| Formula | Space group | Method | Result |
|---|---|---|---|
| ThSe | Fm-3m | DFT (r2SCAN) | shear modulus μ 30 GPa; Young's modulus 82 GPa |
| Y2PdSi3 | P6/mmm | DFT (r2SCAN) | shear modulus μ 69.6 GPa; Young's modulus 172 GPa; Poisson's ratio (μ) 0.24; mass per unit volume 5.24 g/cm^3; bulk modulus B 105 GPa; AU 0.26 |
| BaAg2O4 | I41/a | DFT (r2SCAN) | shear modulus μ 31 GPa; Young's modulus 83 GPa |
| Cu1 Li1 O2 | C2/m, #12 | r2SCAN+U+rVV10 | shear modulus μ 53 GPa; Young's modulus 134 GPa |
| Cu2 Hf1 Rh1 | I4/mmm, #139 | DFT (r2SCAN) | shear modulus μ 61.0 GPa; Young's modulus 164 GPa; Poisson's ratio (μ) 0.35; mass per unit volume 11.9 g/cm^3; bulk modulus B 179 GPa; AU 0.97 |
| Ag1 Ba1 Se3 Y1 | Cmcm, #63 | r2SCAN+rVV10 | shear modulus μ 26.9 GPa; Young's modulus 68.5 GPa; Poisson's ratio (μ) 0.27; mass per unit volume 5.92 g/cm^3; bulk modulus B 50.4 GPa; AU 0.63 |
| Al1 B1 O3 | C2/m, #12 | DFT (r2SCAN) | shear modulus μ 188 GPa; Young's modulus 453 GPa |
| CaYAgTe3 | P21/m | r2SCAN+rVV10 | shear modulus μ 18.8 GPa; Young's modulus 49.1 GPa; Poisson's ratio (μ) 0.30; mass per unit volume 5.77 g/cm^3; bulk modulus B 40.7 GPa; AU 1.3 |
| O11 Pb1 Pt4 Sr4 | P-1, #2 | DFT (r2SCAN) | shear modulus μ 46.6 GPa; Young's modulus 120 GPa; Poisson's ratio (μ) 0.29; mass per unit volume 8.76 g/cm^3; bulk modulus B 94.5 GPa; AU 0.27 |
| Au1 Ca1 Ga1 In1 | Amm2, #38 | DFT (r2SCAN) | shear modulus μ 37.9 GPa; Young's modulus 95.9 GPa; Poisson's ratio (μ) 0.26; mass per unit volume 8.10 g/cm^3; bulk modulus B 67.3 GPa; AU 0.45 |
| IrB | F-43m | r2SCAN+rVV10 | shear modulus μ 40 GPa; Young's modulus 114 GPa |
| FeTiO4 | I-4m2 | r2SCAN+U | shear modulus μ 63.3 GPa; Young's modulus 169 GPa; Poisson's ratio (μ) 0.33; mass per unit volume 4.14 g/cm^3; bulk modulus B 162 GPa; AU 0.78 |